Crystal & Case & Method & Remark & Ionization potential [eV] \\
\hline
BiSbTe$_{3}$ & 2D form, two layers, turned 180°, Te over Te & PBE+D3(BJ) & doubtful & 4.88 \\